Calculated properties

Compound	Space group	Method	Result
V2P (vanadium phosphide)	Pnma	DFT-r2SCAN	plasma energy 3.7 eV; root mean square Fermi speed 0.32 ×10⁶ m/s; states of both spins at Fermi level 0.64 per eV per atom; electron phonon coupling lambda 0.57; transport electron phonon coupling 0.60; phonon energy below which half of the transport coupling lies 23 meV
Ta-W compound TaW3	Immm	DFT-r2SCAN	plasma energy 6.6 eV; root mean square Fermi speed 0.91 ×10⁶ m/s; coupling weighted logarithmic mean phonon energy 18 meV; coupling weighted root mean square phonon energy 20 meV; lambda times mean square phonon energy 66 meV²; phonon energy below which half of lambda lies 20 meV
ε-Ag3Sn	-	DFT-r2SCAN	plasma energy (a) 7.1 eV; plasma energy (b) 6.4 eV; plasma energy (c) 6.2 eV
CaNi2P2 (calcium nickel phosphide)	I4/mmm	DFT-r2SCAN	plasma energy 4.7 eV; root mean square Fermi speed 0.54 ×10⁶ m/s; states of both spins at Fermi level 0.40 per eV per atom; electron phonon coupling lambda 0.28; transport electron phonon coupling 0.30; phonon energy below which half of the transport coupling lies 18 meV
Sn4P3 (tin phosphide)	R-3m	PBEsol + SOC	plasma energy 5.0 eV; root mean square Fermi speed 0.87 ×10⁶ m/s; states of both spins at Fermi level 0.29 per eV per atom; electron phonon coupling lambda 0.43; transport electron phonon coupling 0.42; phonon energy below which half of the transport coupling lies 23 meV
SrPdIn	Pnma	DFT-r2SCAN	plasma energy 3.8 eV; root mean square Fermi speed 0.55 ×10⁶ m/s; coupling weighted logarithmic mean phonon energy 9.6 meV; coupling weighted root mean square phonon energy 11 meV; lambda times mean square phonon energy 38 meV²; phonon energy below which half of lambda lies 10 meV
Ir-Sn compound Ir5Sn7	I4mm	PBEsol + SOC	plasma energy (a) 2.5 eV; plasma energy (c) 2.2 eV
Lu-Rh-Al compound LuRhAl	Pnma	DFT-r2SCAN	plasma energy (a) 3.9 eV; plasma energy (b) 4.9 eV; plasma energy (c) 2.2 eV
Sr2Ca2In2N (strontium calcium indium nitride)	I41/amd	DFT-r2SCAN	plasma energy (a) 2.6 eV; plasma energy (c) 1.6 eV